First-principles data

When tetragonal RhAuSn4 in P4/mmm, no. 123 is calculated with r²SCAN, the unit-cell volume is 138.8 Å³ and the number of formula units Z is 1.
We ran r2SCAN+rVV10 on monoclinic CsBa2Br5 in P2_1/c, no. 14 and found that its cell volume V is 1176 Å³ and its number of atoms in the cell is 32.